Computed values

| Formula | Symmetry | System | Functional | Remark | Result |
|---|---|---|---|---|---|
| In₂O₃(110) (bixbyite type) covered by Bi(0001) | - | - | r²SCAN+rVV10 with HSE06 band edges | - | electron barrier 0.24 eV |
| monoclinic Mn₂MgS₄ | P2/m, No. 10 | - | r²SCAN | - | bulk over shear modulus 1.23; longitudinal sound speed 5.24 km/s; transverse sound speed 3.27 km/s; mean sound speed 3.60 km/s; Debye temperature 405 K; minimum lattice thermal conductivity 0.93 W/(m K) |
| C11H9Cl2N3O | P-1 | - | HSE06 | - | calculated band gap 4.41 eV |
| orthorhombic Al₄Mn₃ | Immm, No. 71 | - | r²SCAN+DMFT at 600 K with a fixed double counting, paramagnetic | - | paramagnet's gap by DMFT 0.0 eV; largest instantaneous local moment along one axis by DMFT 2.81 μB; paramagnet's largest lasting local moment along one axis by DMFT 2.19 μB |
| monoclinic SnCoLiNaO₄ | P2/m, No. 10 | - | HISS | doubtful: the cell and its end members may not have kept one structure | energy of mixing from Na2CoSnO4 and Li2CoSnO4 in the P2/m structure 37.36 meV/atom |
| hexagonal Fe₃ZrB₂ | P6/mmm, No. 191 | - | r²SCAN | - | nearest neighbours (Fe–B) 2.12 Å; nearest neighbours (Zr–B) 2.79 Å |
| triclinic Ag₄CaF₇ | P1̄, No. 2 | - | r²SCAN | - | nearest neighbours (Ag–F) 2.18 Å; nearest neighbours (Ca–F) 2.18 Å |
| orthorhombic Zn₃Y₇ | Amm2, No. 38 | - | r²SCAN | - | elastic constant (C55) 13.7 GPa; elastic constant (C66) 31.5 GPa |
| arsenopyrite-type FeSbS | - | H interstitial (Hᵢ), defect formation energy minimized over growth conditions | r²SCAN with HSE06 band edges | - | formation energy with Fermi level at valence band top (charge +1) 0.82 eV; formation energy with Fermi level at valence band top (charge 0) 2.09 eV; formation energy with Fermi level at valence band top (charge -1) 3.59 eV |
| orthorhombic DyAsTe | Pnma, No. 62 | - | r²SCAN | - | field gradient Vzz (As) -28.0 ×10²¹ V/m²; field gradient's asymmetry (As) 0.35; quadrupole coupling size (As) 211 MHz; highest NQR line (As) 108 MHz; field gradient Vzz (Te) 5.70 ×10²¹ V/m²; field gradient's asymmetry (Te) 0.28 |
| orthorhombic ReHo₃O₇ | C222₁, No. 20 | - | r²SCAN | - | bulk over shear modulus 1.94; longitudinal sound speed 5.45 km/s; transverse sound speed 3.01 km/s; mean sound speed 3.36 km/s; Debye temperature 426 K; minimum lattice thermal conductivity 1.2 W/(m K) |
| triclinic SrMo₃B₄O₁₂ | P1, No. 1 | - | HSE06 | - | electronic permittivity 4.03; refractive index 2.01; birefringence 0.091; reflectance below the gap 0.112; electronic polarisability 26.8 Å³ per formula unit |
| orthorhombic Zn₇Pt₄La₃ (011) surface | Immm, No. 71 | - | r²SCAN | - | work function 3.63 eV |
| tetragonal Ti₃Tb₂Si₄ | P4₁2₁2, No. 92 | - | r²SCAN | - | plasma frequency 1.70 eV; rms Fermi velocity 1.82 ×10⁵ m/s; resistivity times mean free path 33.3 ×10⁻¹⁶ Ω m²; lowest plasma frequency 1.27 eV; highest plasma frequency 1.87 eV; resistivity times mean free path along best axis 27.9 ×10⁻¹⁶ Ω m² |
| Mg2CdZnS4 | I-42m | Ce on Cd's site, in the growth that favours it most | r²SCAN with HSE06 band edges | further charges may be stable | formation energy with Fermi level in mid gap 1.03 eV |
| rhombohedral BaGe₇P₁₂ (112̄0) surface | R3̄, No. 148 | top layer a half layer of BaGe, then P | r²SCAN | - | empty surface states below conduction bottom 1.13 eV; tensile surface stress averaged over directions 0.8 N/m |